Calculated properties

Ca2Zr3O8 [C2/m] by harmonic phonons in HSE06 (as a correction to r²SCAN's) => S_vib (298 K, HSE06) 247 J/(mol K), CV (298 K, harmonic, HSE06) 252 J/(mol K), high-to-low edge ratio of the lowest-lying vibrational band gap with the HSE06 hybrid functional (1 for a gapless spectrum) 1, HSE06 hybrid-functional frequency of the top Gamma-point mode excluding the LO shift 654 cm-1, wavenumber of the largest imaginary mode at the HSE06 level (written as negative, 0 if absent) 0 cm-1, lowest ω_opt(Γ) from HSE06 (< 0 if imaginary) 113 cm-1
WPd3 [Pmmn] by PBEsol+DMFT => electronic specific heat coefficient 6.428 mJ/(mol K²)
C15 ScNi2 by PBEsol+DMFT => electronic specific heat coefficient 5.013 mJ/(mol K²)
Ba2Pd2Ag [Immm] by DFT (r2SCAN) => E above hull 14 meV atom⁻¹, atomization energy per atom 3.53 eV atom⁻¹, density of states at the Fermi level 0.38 per eV per atom, Sommerfeld parameter γ from the bare DOS at EF 4.50 mJ/(mol K²), density 7.36 g/cc
chalcopyrite MgSiP2 by DFT (PBEsol) => minimum optical phonon frequency ω_min at the Γ point (imaginary modes negative) 114.7 cm-1, linear CTE α_avg (300 K) 1.674 ×10⁻⁶ K⁻¹, thermodynamic Grüneisen parameter γth at room temperature 0.222, isobaric heat capacity Cp at room temperature 83.44 J/(mol K), entropy at 298.15 K 92.00 J/(mol K)
Hf2ZnGa3 [Cmmm] by DFT (r2SCAN) => E above hull 31 meV atom⁻¹, atomization energy per atom 4.25 eV atom⁻¹, density of states at the Fermi level 0.35 per eV per atom, Sommerfeld parameter γ from the bare DOS at EF 4.98 mJ/(mol K²), density 10.28 g/cc, formation energy E_f calculated with spin–orbit coupling (SOC) -0.465 eV atom⁻¹
Sr2CaS3 [P-3m1] by r²SCAN+rVV10 => lattice vibrational entropy at 50 K 14.4 J/(mol K), lattice vibrational entropy at 100 K 57.0 J/(mol K), lattice vibrational entropy at 200 K 135.0 J/(mol K), lattice vibrational entropy at 298 K 189.0 J/(mol K), lattice vibrational entropy at 600 K 290.4 J/(mol K), lattice vibrational entropy at 1000 K 366.0 J/(mol K)
NaLuS2 [R-3m] by DFT (r2SCAN) => lattice vibrational entropy at 50 K 11.6 J/(mol K), lattice vibrational entropy at 100 K 39.6 J/(mol K), lattice vibrational entropy at 200 K 90.4 J/(mol K), lattice vibrational entropy at 298 K 126.0 J/(mol K), lattice vibrational entropy at 600 K 193.2 J/(mol K), lattice vibrational entropy at 1000 K 243.6 J/(mol K)